{"compound": "Cu2MoSe4", "space_group": "I-42m, #121", "method": "r2SCAN+rVV10", "vib. free energy (50 K) [meV atom⁻¹]": 30, "vib. free energy (100 K) [meV atom⁻¹]": 26, "vib. free energy (200 K) [meV atom⁻¹]": 4, "vib. free energy (298 K) [meV atom⁻¹]": -27, "vib. free energy (600 K) [meV atom⁻¹]": -167, "vib. free energy (1000 K) [meV atom⁻¹]": -413}
{"compound": "Co2NbTe6", "space_group": "P63/mmc", "method": "r2SCAN+rVV10", "remark": "the magnetic order is undecided", "maximum magnetic moment on an individual atom [Bohr magnetons]": 0.48, "μ_0M_s [T]": 0.00, "absolute value of the spin polarization at EF [%]": 0.00, "E(lowest non-FM order) − E(FM) [meV per magnetic atom]": 0.0}
{"compound": "CaZrN2", "space_group": "R-3m", "method": "r²SCAN", "convex hull distance ΔE_hull [meV atom⁻¹]": 0.0, "cohesive energy Ec [eV atom⁻¹]": 6.10, "density [g/cm3]": 4.98}
{"compound": "Cs2PdI6", "space_group": "I4/mmm", "method": "r2SCAN+rVV10", "nearest-neighbour Pd–I distance [Å]": 2.65, "I–I nearest-neighbor distance [Å]": 2.90, "nearest-neighbour Cs–I distance [Å]": 3.92}
{"compound": "silver hexafluorophosphate (AgPF6)", "space_group": "Fm-3m, #225", "system": "positive charge carriers (holes)", "method": "HSE06+SOC", "remark": "The holes are so heavy that they may hop rather than move in bands, which the calculation assumes", "thermoelectric power (TEP) at 300 K with doping of 1e+18 per cubic centimetre [μV K⁻¹]": 828, "thermoelectric power (TEP) at 300 K with doping of 1e+19 per cubic centimetre [μV K⁻¹]": 630, "thermoelectric power (TEP) at 300 K with doping of 1e+20 per cubic centimetre [μV K⁻¹]": 431, "thermoelectric power (TEP) at 300 K with doping of 1e+21 per cubic centimetre [μV K⁻¹]": 231}
{"compound": "MgNiSnO(PO4)2", "space_group": "Pnma", "method": "r2SCAN+U", "magnetization M [Bohr magnetons per atom]": 0.1}
{"compound": "La2Mn2O3S2", "space_group": "I4/mmm, #139", "method": "PBEsol+DMFT", "largest local d moment surviving at long times in the paramagnet [Bohr magnetons]": 4.770, "highest instantaneous on-site magnetic moment of the d electrons [Bohr magnetons]": 4.794}
{"compound": "Cs2AgRhF6", "space_group": "Fm-3m, #225", "method": "PET-MAD-S 1.6+D3(BJ) (machine-learned potential)", "compression modulus [GPa]": 55}
{"compound": "BaGa(BO3)F2", "space_group": "P63/m, #176", "system": "vacancy on the B sublattice (V(B)), growth conditions giving the lowest defect formation energy", "method": "r2SCAN with HSE06 band edges", "remark": "further charges may be stable", "ΔHf (EF = E_VBM + Eg/2) [eV]": 4.57}
{"compound": "CeU2O7", "space_group": "C2/m, #12", "method": "r2SCAN+U shifted to the HSE06 gap", "calculated absorption edge offset above Eg [eV]": 0.26, "direct absorption onset at α = 10 μm⁻¹ [eV]": 2.14, "direct-transition absorption coefficient α(589 nm) [per μm]": 5.4, "ideal solar cell efficiency η (thickness L = 0.5 μm, direct absorption) [%]": 18.3}
{"compound": "cesium chromium trichloride (CsCrCl3)", "space_group": "C2/c, #15", "method": "r2SCAN+U+rVV10", "Vzz(Cs) [×10²¹ V/m²]": 4.51, "ηQ(Cs)": 0.01, "abs(CQ) for Cs [MHz]": 0.374, "frequency of the uppermost Cs NQR line [MHz]": 0.080, "Vzz(Cr) [×10²¹ V/m²]": -6.88, "ηQ(Cr)": 0.38}
{"compound": "Zr2SnSiTe2", "space_group": "P-4m2, #115", "method": "r²SCAN", "Drude plasma frequency [eV]": 1.94, "rms band velocity at the Fermi level [×10⁵ m/s]": 4.78, "λ × ρ0 [×10⁻¹⁶ Ω m²]": 67.6, "ωp,min [eV]": 1.03, "maximum plasma energy ħω_p [eV]": 2.26, "electrical resistivity times electron mean free path (ρ·λ) for transport along the best axis [×10⁻¹⁶ Ω m²]": 51.6}
{"compound": "ordered BeSe0.25Te0.75", "space_group": "P-4m2, #115", "method": "PET-OMAD-S (machine-learned potential)", "remark": "without LO-TO splitting", "top zone-centre optical mode [cm^-1]": 558}
{"compound": "Y2ScInN4", "space_group": "R3m, #160", "method": "PBEsol", "lowest Γ-point phonon frequency excluding acoustic modes (imaginary reported as negative) [cm^-1]": 91.34}
{"compound": "V3MnAl2C2", "space_group": "P3m1", "method": "PBEsol", "ΔEf [eV atom⁻¹]": -0.5}
{"compound": "Ra2Yb(BO3)2", "space_group": "C2/m, #12", "method": "r²SCAN", "average volume per atom [Å³/atom]": 15}
{"compound": "La2Cu2O2SeS", "space_group": "P4mm, #99", "method": "r²SCAN", "bulk/shear modulus ratio": 2.15, "longitudinal speed of sound [km s⁻¹]": 4.63, "transverse wave speed cT [km s⁻¹]": 2.48, "mean sound velocity vm [km s⁻¹]": 2.77, "ΘD [K]": 318, "lower limit of lattice thermal conductivity [W/m·K]": 0.79}
{"compound": "CrMn3Ni2", "space_group": "Amm2, #38", "system": "+2.4% isotropic strain within the (001) plane", "method": "PBEsol", "remark": "doubtful: two programs disagree under PBEsol", "imaginary refractive index (589 nm)": 5.654, "imaginary refractive index (193 nm)": 2.105}
{"compound": "CuInTiTe3", "space_group": "P21/m", "method": "r2SCAN+rVV10", "number of 3d electrons per copper atom in filled states": 9.8, "copper 3d band centre (filled states only, Fermi level at zero) [eV]": -3.19, "number of 5s electrons per indium atom in filled states": 1.8, "indium 5s band centre (filled states only, Fermi level at zero) [eV]": -4.13, "number of 5p electrons per indium atom in filled states": 1.2, "number of 3d electrons per titanium atom in filled states": 2.8}
{"compound": "bismuth metasilicate (Bi2SiO5)", "space_group": "Cmc21, #36", "method": "r²SCAN", "calculated energy band gap [eV]": 3.3}
{"compound": "BaRh", "space_group": "Cmcm, #63", "method": "r2SCAN+rVV10", "density [g/cm3]": 6.73, "signed distance to the hull of all other phases (positive above) [meV atom⁻¹]": 2, "cohesive energy Ec [eV atom⁻¹]": 4.21, "density of states at the Fermi level [per eV per atom]": 0.64}
{"compound": "Ba2GeP2", "space_group": "P21/c, #14", "system": "at T = 600 K", "method": "r2SCAN+rVV10", "lattice contribution to the thermal conductivity parallel to a [W/m·K]": 1.1, "κ_lat (b axis) [W/m·K]": 1.2, "phonon thermal conductivity parallel to c [W/m·K]": 1.2}
{"compound": "W2Fe", "space_group": "I4/mcm, #140", "method": "r²SCAN", "D(EF) with spin-orbit interaction [per eV per atom]": 0.66, "SOC-corrected cohesive energy [eV atom⁻¹]": 6.34}
{"compound": "Ta4Mo3Ir", "space_group": "Pmmm, #47", "system": "neutral vacancy on the Ta sublattice (V(Ta)) (next to 8 Mo), pure-element reservoirs, 32-atom supercell", "method": "PET-OMat-S (machine-learned potential)", "formation enthalpy [eV]": 4.8}